Calculated properties

Task: estimate the GGA-PBE result for K3BP2 in C2/c.
Answer: volume of the unit cell 712.6 Å³, number of atoms in the cell 24 and volume per atom 29.69 Å³

Q: What does r²SCAN give for orthorhombic BeNiTi$_2$ in Pmmn, no. 59?
A: The volume of the unit cell (8 atoms) is 105.0 Å³ and the volume per atom is 13.12 Å³.

Task: estimate the r²SCAN+U result for triclinic MnO$_3$V in P$\bar{1}$, no. 2.
Answer: cell volume 106.0 Å³ and number of atoms in the cell 10

Task: estimate the GGA-PBEsol result for tetragonal Ag$_2$O$_4$U in I4/mmm, no. 139.
Answer: unit-cell volume (14 atoms) 210.1 Å³ and volume per atom 15.00 Å³

Task: estimate the r²SCAN+rVV10 result for tetragonal CaGe$_2$Se$_4$Sn in P4/mmm, no. 123.
Answer: unit cell volume (Z = 1) 194.1 Å³ and volume per atom 24.26 Å³

Task: estimate the r²SCAN result for orthorhombic Au$_4$MgTi in Cmmm, no. 65.
Answer: cell volume (12 atoms) 204.3 Å³

Task: estimate the MACE-MPA-0 (machine-learned potential) result for orthorhombic CMo$_2$NTi$_2$ in Imm2, no. 44.
Answer: cell volume (Z = 2) 149.6 Å³

Q: What does HSE06 give for reidite (O$_4$SiZr) in I4$_1$/a, no. 88?
A: The cell volume V is 234.5 Å³ and the number of formula units Z is 4.

Q: What does r²SCAN+rVV10 give for tetragonal Ga$_2$LiZr in P4/mmm, no. 123?
A: The unit cell volume (Z = 1) is 66.00 Å³.

Q: What does r²SCAN give for tetragonal AsLuPb$_2$Se$_6$ in P4/mmm, no. 123?
A: The cell volume (10 atoms) is 287.0 Å³.

Task: estimate the r²SCAN result for monoclinic Ca$_3$O$_7$Si$_2$ in P2$_1$/c, no. 14.
Answer: cell volume (Z = 4) 642.2 Å³

Task: estimate the optB88-vdW result for KBaBi in Pnma.
Answer: unit cell volume 505.8 Å³ and number of atoms in the cell 12

Q: What does r²SCAN give for tetragonal CoNb$_4$Zr in P4/mmm, no. 123?
A: The unit-cell volume is 104.3 Å³, the number of formula units Z is 1 and the volume per atom is 17.38 Å³.

Q: What does HSE06 give for CaScLi2Ga2 in P-3m1?
A: The conventional cell volume is 125.5 Å³ and the number of atoms in the cell is 6.

Task: estimate the LDA result for trigonal AlGa$_5$N$_6$ in P3m1, no. 156.
Answer: unit cell volume (12 atoms) 132.2 Å³ and volume per atom 11.02 Å³

Task: estimate the PET-OMAD-S+D3(BJ) (machine-learned potential) result for monoclinic Br$_2$NbSe$_2$ in C2/m, no. 12 (remark: doubtful: it relaxed to a cell whose proportions differ from the given one's by over 8%).
Answer: cell volume 458.0 Å³ and number of atoms in the cell 20

Task: estimate the SevenNet-0 (machine-learned potential) result for layered hexagonal NSc.
Answer: unit cell volume 53.81 Å³ and number of atoms in the cell 4

Task: estimate the HISS+SOC result for hexagonal AlAu$_2$Mg in P6$_3$/mmc, no. 194.
Answer: volume of the conventional unit cell (8 atoms) 141.7 Å³ and volume per atom 17.71 Å³

Q: What does PET-MAD-S 1.6 (machine-learned potential) give for monoclinic Al$_3$AsGaP$_3$ in Cm, no. 8?
A: The volume of the conventional unit cell is 336.5 Å³ and the number of atoms in the cell is 16.

Q: What does GGA-PBEsol give for tetragonal GaIn$_3$Te$_4$ in I422, no. 97?
A: The volume of the unit cell is 470.4 Å³, the number of formula units Z is 2 and the volume per atom is 29.40 Å³.

Task: estimate the PET-OMAD-S (machine-learned potential) result for tetragonal O$_2$Zr.
Answer: unit cell volume (Z = 2) 66.49 Å³

Task: estimate the r²SCAN result for Cr2ZrWO8 in P2.
Answer: unit cell volume (Z = 1) 129.7 Å³

Q: What does r²SCAN+rVV10 give for monoclinic CuHfTaTe$_5$ in C2/m, no. 12?
A: The conventional cell volume is 913.3 Å³ and the number of formula units Z is 4.

Task: estimate the GGA-PBEsol result for tetragonal B$_2$MnRh$_5$Ti$_2$ in P4/mbm, no. 127.
Answer: unit cell volume (20 atoms) 248.0 Å³ and volume per atom 12.40 Å³